compound  symmetry  functional  remark  result
anti-ThCr2Si2-type Er2BiO2  I4/mmm  r2SCAN  -  volume of the unit cell (10 atoms) 204.5 Å³; volume per atom 20.45 Å³
CaTi2SnO6  Amm2  PBEsol  -  cell volume 251.6 Å³; number of formula units Z 2; volume per atom 12.58 Å³
WRh  P4/mmm  PET-OMat-S (machine-learned potential)  -  volume of the unit cell (Z = 1) 29.89 Å³
Ba4GeAs  P4/mmm  PET-MAD-S 1.6 (machine-learned potential)  -  unit cell volume 251.2 Å³; number of atoms in the cell 6
rhombohedral As1 B5 P3 Sb1  #160  GFN1-xTB (tight binding)  -  conventional cell volume (hexagonal axes, Z = 3) 391.7 Å³
tetragonal Ag2 I4 In1 Tl1  #97  WC  -  volume of the conventional unit cell 504.7 Å³; number of atoms in the cell 16
tetragonal Al1 Co6 Ge1  #123  r2SCAN  -  cell volume V 90.40 Å³; number of formula units Z 1
MgCdSe2  Cm  r2SCAN  -  unit cell volume (16 atoms) 440.2 Å³
ZrHfO4  P4/mmm  MACE-MPA-0 (machine-learned potential)  -  unit-cell volume 66.98 Å³; number of formula units Z 1; volume per atom 11.16 Å³
tetragonal Cd2 In1 K1 Se4  #121  HSE06  doubtful: it relaxed to a cell whose proportions differ from the given one's by over 8%  unit-cell volume 507.6 Å³; number of formula units Z 2
trigonal Se  #152  revPBE+D3  -  volume of the conventional unit cell 77.86 Å³; number of atoms in the cell 3
tetragonal Ni2 P1 Si1 Y1  #107  vdW-DF-cx  -  volume of the conventional unit cell 143.0 Å³; number of formula units Z 2; volume per atom 14.30 Å³
tetragonal Cd1 S4 Zn3  #121  HSE06+D3  -  unit cell volume 326.9 Å³; number of formula units Z 2
monoclinic Rh1 Zn13  #12  HSE06  -  volume of the conventional unit cell (Z = 2) 415.5 Å³
ScZrW4  F-43m  PET-OMAD-S (machine-learned potential)  -  cell volume (24 atoms) 434.0 Å³; volume per atom 18.09 Å³
In3GaSe3S  P3m1  PBE+D3(BJ)  -  volume of the conventional unit cell 219.4 Å³; number of formula units Z 1
monoclinic C4 Mo1 Nb2 Ta1  #8  HSE06  -  cell volume (16 atoms) 173.3 Å³
rock-salt NbC  -  r2SCAN  -  unit cell volume (Z = 4) 89.98 Å³
CdHg2S3  Cmc21  PBEsol  -  volume of the unit cell 606.9 Å³; number of atoms in the cell 24
ZnGeO3 ilmenite  -  rigid-ion Morse (force field)  -  conventional cell volume (hexagonal axes) 291.8 Å³; number of atoms in the cell 30
orthorhombic Cr1 Mo1 Ru1  #74  HSE06  -  cell volume 162.6 Å³; number of atoms in the cell 12
rhombohedral B1 In4 N1 P4  #160  r2SCAN  -  volume of the unit cell (hexagonal axes) 622.4 Å³; number of formula units Z 3
trigonal Cl6 Rb1 Th1 Tl1  #163  r²SCAN+rVV10  -  cell volume V 633.8 Å³; number of atoms in the cell 18
K2S  Fm-3m  WC  -  unit-cell volume 395.3 Å³; number of formula units Z 4; volume per atom 32.94 Å³